{"compound": "rhombohedral ordered Ba₀.₅Sr₀.₅ThN₂", "space_group": "R3̄m, No. 166", "method": "r2SCAN+rVV10", "unit cell volume (hexagonal axes) [Å³]": 453.8, "number of atoms in the cell": 24}
{"compound": "cubic Zn₃BeS₄", "space_group": "P4̄3m, No. 215", "method": "PET-OMat-S (machine-learned potential)", "unit cell volume [Å³]": 149.1, "number of formula units Z": 1}
{"compound": "trigonal PtSrSeO₆", "space_group": "P312, No. 149", "method": "r²SCAN", "unit cell volume (Z = 1) [Å³]": 119.7}
{"compound": "CsCl-type LiPd", "space_group": "Pm-3m", "method": "GGA-PBE", "unit cell volume (2 atoms) [Å³]": 26.80}
{"compound": "FeTi3O7", "space_group": "P-1", "method": "r²SCAN", "unit cell volume (Z = 2) [Å³]": 230.1, "volume per atom [Å³]": 10.46}
{"compound": "rhombohedral CdCs₂Se₂O₆", "space_group": "R3̄m, No. 166", "method": "DFT-LDA", "unit cell volume (hexagonal axes, 33 atoms) [Å³]": 586.9}
{"compound": "NiAl2GeO6", "space_group": "R3", "method": "r²SCAN", "unit cell volume (hexagonal axes, Z = 3) [Å³]": 269.1}
{"compound": "Mg2Pd6Ag", "space_group": "P42/mnm", "method": "r²SCAN", "unit cell volume [Å³]": 277.9, "number of atoms in the cell": 18, "volume per atom [Å³]": 15.44}
{"compound": "tetragonal Mg₂STe", "space_group": "P4̄m2, No. 115", "method": "PW91", "unit cell volume [Å³]": 114.9, "number of formula units Z": 1}
{"compound": "LaNi4Sb3O12", "space_group": "P1", "method": "r2SCAN+U+rVV10", "unit cell volume (Z = 1) [Å³]": 230.4}
{"compound": "cubic InZn₂Lu", "space_group": "Fm3̄m, No. 225", "method": "HSE", "unit cell volume (Z = 4) [Å³]": 317.5}
{"compound": "orthorhombic MnCsCl₄", "space_group": "Cmcm, No. 63", "method": "r2SCAN+U+rVV10", "unit cell volume (24 atoms) [Å³]": 711.8}
{"compound": "cubic Cr₃Mg₁₃S₁₆", "space_group": "Im3̄, No. 204", "method": "r²SCAN", "unit cell volume [Å³]": 1108, "number of formula units Z": 2}
{"compound": "orthorhombic GaAlSc₆O₂", "space_group": "Fmmm, No. 69", "method": "r²SCAN", "unit cell volume [Å³]": 678.6, "number of formula units Z": 4, "volume per atom [Å³]": 16.97}
{"compound": "tetragonal SrBaNa₂Sb₂", "space_group": "P4̄m2, No. 115", "method": "HISS", "unit cell volume [Å³]": 235.4, "number of formula units Z": 1, "volume per atom [Å³]": 39.23}
{"compound": "monoclinic In₂AgAsTe₂", "space_group": "Cc, No. 9", "method": "HSE06+D3", "unit cell volume (24 atoms) [Å³]": 734.9}
{"compound": "triclinic Ti₈NiCa₃F₄₀", "space_group": "P1, No. 1", "method": "GGA-PBEsol", "unit cell volume [Å³]": 801.8, "number of atoms in the cell": 52, "volume per atom [Å³]": 15.42}
{"compound": "orthorhombic In₃Mg", "space_group": "Fmmm, No. 69", "method": "r²SCAN", "unit cell volume [Å³]": 389.3, "number of formula units Z": 4}
{"compound": "monoclinic CoRb₂O₃", "space_group": "C2/m, No. 12", "method": "r²SCAN", "unit cell volume (24 atoms) [Å³]": 467.8}
{"compound": "tetragonal PbHf₃Ba₄O₁₂", "space_group": "P4/mmm, No. 123", "method": "r²SCAN", "unit cell volume [Å³]": 296.9, "number of formula units Z": 1}
{"compound": "trigonal SnSi₃C₂Ge₂", "space_group": "P3m1, No. 156", "method": "GFN1-xTB (tight binding)", "unit cell volume [Å³]": 137.2, "number of formula units Z": 1}
{"compound": "Sc7ZrV7O29(CO3)", "space_group": "Cm", "method": "HSE", "unit cell volume [Å³]": 1115, "number of atoms in the cell": 96}
{"compound": "cubic ZrLu₃", "space_group": "Pm3̄m, No. 221", "method": "rev-vdW-DF2", "unit cell volume (Z = 1) [Å³]": 103.9}
{"compound": "monoclinic ordered Sr₀.₅Ca₀.₅Al₂O₄", "space_group": "Pm, No. 6", "method": "r2SCAN+rVV10", "unit cell volume [Å³]": 149.2, "number of atoms in the cell": 14, "volume per atom [Å³]": 10.66}
{"compound": "triclinic ScKGeBr₃Cl₃", "space_group": "P1, No. 1", "method": "PET-MAD-S 1.6 (machine-learned potential)", "unit cell volume [Å³]": 287.3, "number of formula units Z": 1}
{"compound": "orthorhombic Hg₂MnGe₂", "space_group": "Fmmm, No. 69", "method": "GGA-PBEsol", "remark": "not the ground state", "unit cell volume [Å³]": 385.3, "number of atoms in the cell": 20}
{"compound": "tetragonal Ir₅FeMg₂B₂", "space_group": "P4/mbm, No. 127", "method": "r²SCAN", "unit cell volume (Z = 2) [Å³]": 256.6}
{"compound": "monoclinic PdFeF₅", "space_group": "C2/c, No. 15", "method": "r2SCAN+U", "unit cell volume (28 atoms) [Å³]": 374.1}
{"compound": "α-SnCsI₃", "space_group": "Pm3̄m, No. 221", "method": "r²SCAN", "unit cell volume (Z = 1) [Å³]": 243.4, "volume per atom [Å³]": 48.67}
{"compound": "orthorhombic FeReP", "space_group": "Pnma, No. 62", "method": "PET-OMat-S (machine-learned potential)", "unit cell volume [Å³]": 142.6, "number of atoms in the cell": 12}
{"compound": "tetragonal Zr₅S₄", "space_group": "I4/m, No. 87", "method": "r²SCAN", "unit cell volume [Å³]": 370.2, "number of formula units Z": 2}
{"compound": "monoclinic B₂SeS₂", "space_group": "P2₁/m, No. 11", "method": "r²SCAN", "unit cell volume (20 atoms) [Å³]": 466.2, "volume per atom [Å³]": 23.31}